Calculated properties

C₄H₈Cl₄O₂Te in Cmcm
functional: r2SCAN+rVV10
EFG Vzz (C): 4.38 ×10²¹ V/m²
EFG asymmetry parameter η at the C site: 0.24
EFG Vzz (O): -17.9 ×10²¹ V/m²
EFG asymmetry parameter η at the O site: 0.76
magnitude of e²qQ/h at the O site: 11.1 MHz
highest pure quadrupole resonance frequency of oxygen: 3.05 MHz

La₂PtAu₃Ga₄ in P4̄m2
functional: DFT (r2SCAN)
EFG Vzz (La): 4.05 ×10²¹ V/m²
EFG asymmetry parameter η at the La site: 0.30
magnitude of e²qQ/h at the La site: 20.2 MHz
highest pure quadrupole resonance frequency of lanthanum: 4.28 MHz

TiS₂ (titanium disulfide) in R3̄m
functional: r2SCAN+rVV10
EFG Vzz (Ti): -1.72 ×10²¹ V/m²
EFG asymmetry parameter η at the Ti site: 0.00
magnitude of e²qQ/h at the Ti site: 10.3 MHz
highest pure quadrupole resonance frequency of titanium: 2.21 MHz

LaCu7Zn5 in Imm2
functional: DFT (r2SCAN)
EFG Vzz (La): 6.68 ×10²¹ V/m²
EFG asymmetry parameter η at the La site: 0.19
magnitude of e²qQ/h at the La site: 33.3 MHz
highest pure quadrupole resonance frequency of lanthanum: 7.10 MHz